CsCl-type cesium chloride, Schottky defect (V_cation + V_anion) by HSE (remark: not checked against measurements) -> formation energy (far apart and fully charged) 1.04 eV
amorphous ZrO2, Ga on Zr's site, mean over sites, Fermi level at the valence band's top, against α-Ga and ω-Zr by r²SCAN (remark: the same calculation in HSE06 failed its lab check; a learned potential made the glass) -> formation energy (charge 0) 7.29 eV, formation energy (charge -1) 7.60 eV, formation energy (charge -2) 11.52 eV, formation energy (charge -3) 15.07 eV
amorphous La₁₈.₁₈Si₁₈.₁₈O₆₃.₆₄, Al on the La site (Al_La), E_F = E_VBM, μ_Al = E(fcc Al), μ_La = E(dhcp La), energies per atom, average over sites by r²SCAN (remark: the same calculation in HSE06 failed its lab check; a learned potential made the glass) -> formation energy (charge +1) 1.89 eV, formation energy (charge 0) 2.13 eV, formation energy (charge -1) 6.55 eV
amorphous Ti₃₃.₃₃O₆₆.₆₇, La on the Ti site (La_Ti), mean over sites, Fermi level at the valence band's top, against double hcp La and ω-Ti by r²SCAN (remark: the same calculation in HSE06 failed its lab check; a learned potential made the glass) -> formation energy (charge 0) 1.75 eV, formation energy (charge -1) 2.14 eV
amorphous Ge₃₃.₃₃O₆₆.₆₇, Cl on the O site (Cl_O), site-averaged, E_F at the VBM, chemical potentials referenced to molecular Cl₂ and O₂ by HSE (remark: this method failed its lab check; a learned potential made the glass) -> formation energy (charge +1) -0.94 eV
amorphous Si3N4, interstitial Ag, mean over sites, Fermi level at the valence band's top, against fcc Ag by r²SCAN (remark: the same calculation in HSE06 failed its lab check in oxides; a learned potential made the glass) -> formation energy (charge +2) 0.89 eV, formation energy (charge +1) 0.40 eV, formation energy (charge 0) 2.42 eV, formation energy (charge -1) 4.09 eV
amorphous Zr₁₈.₁₈Al₁₈.₁₈O₆₃.₆₄, C on the O site (C_O), mean of the sampled sites, Fermi energy at the valence band edge, μ_C from graphite, other μ from molecular O₂ by r²SCAN (remark: the same calculation in HSE06 failed its lab check; a learned potential made the glass) -> formation energy (charge +2) 3.88 eV, formation energy (charge +1) 5.88 eV, formation energy (charge 0) 8.20 eV, formation energy (charge -1) 10.82 eV, formation energy (charge -2) 13.52 eV
amorphous Y₄₀O₆₀, Si on the O site (Si_O), average over sites, Fermi level at the valence band maximum, with elemental Si and the O₂ molecule as reference states by r²SCAN (remark: the same calculation in HSE06 failed its lab check; a learned potential made the glass) -> formation energy (charge +2) 1.62 eV, formation energy (charge +1) 4.48 eV, formation energy (charge 0) 7.03 eV, formation energy (charge -1) 10.40 eV, formation energy (charge -2) 13.65 eV